Calculated properties

Task: estimate the r²SCAN result for Pb2Zn3Se4Te (space group R3m).
Answer: formation energy -0.60 eV per atom

Task: estimate the r2SCAN+SOC result for Ca3Co4Ga2 (space group C2/m).
Answer: spin magnetisation 0.29 T

Task: estimate the r²SCAN result for Cr5S4 (space group I4/m).
Answer: volume 16.4 Å³ per atom

Q: What does r²SCAN give for TiMoP2 (space group P-3m1)?
A: The resistivity times mean free path along worst axis is 21.0 ×10⁻¹⁶ Ω m².

Q: What does r²SCAN give for Ta4Co2N (space group Fd-3m)?
A: The site moments (Co) is 1.34 μB.

Q: What does HSE give for La3YZr4O14 (space group R-3m)?
A: The calculated band gap is 5.29 eV.

Task: estimate the r²SCAN result for Ti8CO3 (space group C2/m).
Answer: elastic constant (C44) 151 GPa, elastic constant (C55) 95.3 GPa, elastic constant (C66) 94.5 GPa, elastic constant (C15) -3.5 GPa, elastic constant (C25) -42.7 GPa and elastic constant (C35) 36.9 GPa

Q: What does r2SCAN+rVV10 with HSE06 band edges give for a C-for-As substitution in Ca2MgAs2 (space group Cmc21) (site 4a at 0 0.18 0.75, in the growth that favours it most) (remark: further charges may be stable)?
A: The formation energy with Fermi level at valence band top (charge 0) is 2.14 eV and the formation energy with Fermi level at valence band top (charge -1) is 2.67 eV.

Task: estimate the OFR2 result for Ge7C (space group Pmm2) (+3% biaxial strain in the (010) plane).
Answer: calculated band gap 0.00 eV

Task: estimate the HSE result for a Ho-for-Ba substitution in BaZrN2 (space group P4/nmm) (remark: 4f levels left out).
Answer: transition level above valence band (+1/0) 2.07 eV and transition level below conduction band (+1/0) 0.00 eV

Q: What does HSE give for Rb2NbVS4 (space group P-6m2)?
A: The calculated smallest direct gap is 0.372 eV.

Q: What does r²SCAN give for FeIr3 (space group Pm-3m)?
A: The interband ε2 (0.5 eV) is 174, the interband ε2 (0.75 eV) is 105, the interband ε2 (1 eV) is 69, the interband ε2 (1.25 eV) is 64, the interband ε2 (1.5 eV) is 69 and the interband ε2 (2 eV) is 45.

Q: What does r2SCAN+rVV10 give for a random solid solution of Ta0.75W0.25S2 (space group R3m)?
A: The formation energy is -1.13 eV per atom.

Task: estimate the r²SCAN result for Sr4OF6 (space group P42/nmc) (at 600 K).
Answer: cubic forces at classical thermal displacements percent of harmonic 30, four phonon percent of heat carrying phonons scattering 11 and tunnelling percent of conductivity 19

Q: What does r2SCAN+SOC give for CaIn2Se4 (space group Cccm)?
A: The valence spin splitting is 0.00 meV, the valence spin splitting coefficient α is 0.00 eV Å, the conduction spin splitting is 0.00 meV and the conduction spin splitting coefficient α is 0.00 eV Å.

Q: What does r2SCAN+rVV10 give for cubic Ni3Si (111) on top of tetragonal AgLaOS (102)?
A: The shortest distance across is 1.90 Å and the interface dipole is 1.50 eV.

Task: estimate the GGA-PBEsol result for the (111) face of KTbTe4 (space group P4/nbm).
Answer: surface energy 0.40 J/m²

Task: estimate the r²SCAN result for Al5P3Sb2 (space group R3m) (-1.5% biaxial strain in the (10-10) plane).
Answer: lattice constant a 4.080 Å, lattice constant c 49.30 Å, density 3.347 g/cm³, mean distance to the nearest neighbour 2.423 Å, shortest distance from P to its first shell of neighbours 2.350 Å and longest distance from P to its first shell of neighbours 2.454 Å

Q: What does r2SCAN+rVV10 give for C12H16CaN12O16Rb2 (space group C2/m)?
A: The formation energy is -0.96 eV per atom.

Q: What does r²SCAN give for the (021) surface of CsUVO6 (space group P21/c) (ending in half a plane of O over Cs)?
A: The filled surface states above valence top is 0.72 eV, the empty surface states below conduction bottom is 0.14 eV and the tensile surface stress averaged over directions is 0.3 N/m.

Task: estimate the HSE result for holes in PrAgSn (space group P63mc).
Answer: Seebeck coefficient at 600 K (doping 1e+18 per cm³) -25 μV/K, Seebeck coefficient at 600 K (doping 1e+19 per cm³) -24 μV/K, Seebeck coefficient at 600 K (doping 1e+20 per cm³) -19 μV/K and Seebeck coefficient at 600 K (doping 1e+21 per cm³) 26 μV/K

Task: estimate the r²SCAN result for Ba3MgTc2O9 (space group P-3m1).
Answer: quadrupole coupling size (Tc) 14.5 MHz and highest NQR line (Tc) 2.41 MHz

Q: What does r2SCAN with HSE06 band edges give for an O vacancy defect in t-LaNbO4?
A: The unpaired electrons (charge +2) is 0.00, the unpaired electrons (charge +1) is 1, the unpaired electrons (charge 0) is 0.00 and the unpaired electrons (charge -1) is 1.

Task: estimate the r2SCAN+rVV10 result for RbLiSe (space group P4/nmm).
Answer: highest phonon frequency 380 cm-1, highest longitudinal phonon frequency at gamma 380 cm-1, mean phonon frequency 162 cm-1, Debye temperature of the mean phonon frequency 312 K, widest phonon gap 112 cm-1 and zero point energy 30.2 meV/atom

Task: estimate the r2SCAN+rVV10 with HSE06 band edges result for Sb vacancy in CdAl4Sb4S (space group R3m) (site 3a at 0 0 0.95) (remark: further charges may be stable).
Answer: zero phonon line (electron capture at charge +1) 0.69 eV, relaxation energy (electron capture at charge +1) 0.46 eV, mean phonon energy (electron capture at charge +1) 14 meV, lower bound on the Huang Rhys factor (electron capture at charge +1) 33.6 and classical barrier to nonradiative capture (electron capture at charge +1) 0.03 eV

Q: What does r2SCAN+rVV10 give for In2NbCl4F2 (space group C2/m)?
A: The energy above hull is 22 meV/atom, the cohesive energy is 3.95 eV/atom and the density is 3.98 g/cm³.

Task: estimate the r2SCAN+rVV10 result for La3BiO4Br4 (space group Pmm2).
Answer: energy above hull 7 meV/atom, cohesive energy 5.54 eV/atom, density 6.60 g/cm³ and formation energy with spin-orbit coupling -2.784 eV/atom

Task: estimate the r²SCAN result for FeAl2Se3S (space group P1) (at 300 K).
Answer: lattice thermal conductivity (a) 6.4 W/(m K), lattice thermal conductivity (b) 6.7 W/(m K) and lattice thermal conductivity (c) 7.6 W/(m K)

Q: What does HSE give for Bi on the Ge site in Bi2GeO5 (space group Cmc21)?
A: The zero phonon line (electron capture at charge 0) is 2.62 eV, the relaxation energy (electron capture at charge 0) is 1.42 eV, the mean phonon energy (electron capture at charge 0) is 46 meV, the classical barrier to nonradiative capture (electron capture at charge 0) is 0.25 eV, the emission peak if radiative (electron capture at charge 0) is 1.20 eV and the emission width at 300 K (electron capture at charge 0) is 0.71 eV.

Q: What does r2SCAN+rVV10 shifted to the HSE06 gap give for C4H4BaO6 (space group P212121)?
A: The onset of direct absorption at 1 per μm is 6.47 eV, the calculated onset above band gap is 0.05 eV, the onset of direct absorption at 10 per μm is 7.35 eV, the direct absorption at 589 nm is 0.00 per μm and the efficiency of an ideal solar cell 0.5 μm thick by direct absorption is 0.0 %.

Q: What does r²SCAN give for Pb3TiO5 (space group P21)?
A: The nearest neighbours (Ti–O) is 1.80 Å and the nearest neighbours (Pb–O) is 2.20 Å.

Task: estimate the r²SCAN result for WPt12Sn3 (space group P4/mmm).
Answer: magnetisation 0.045 T and spin polarisation at Fermi level 26 %